Computed values

r2SCAN predicts that monoclinic YPSe in P21/m, monoclinic has an energy above hull of 29 meV/atom, a cohesive energy of 4.97 eV/atom, a states at Fermi level of 0.03 per eV per atom, an unenhanced Sommerfeld coefficient of 0.18 mJ/(mol K²) and a density of 5.16 g/cm³.

r2SCAN predicts that tetragonal Ta4FeNi in P4/mcc, tetragonal has an energy above hull of 23 meV/atom, a cohesive energy of 6.99 eV/atom, a states at Fermi level of 0.84 per eV per atom, an unenhanced Sommerfeld coefficient of 11.82 mJ/(mol K²), a density of 14.91 g/cm³ and a formation energy with spin-orbit coupling of -0.149 eV/atom.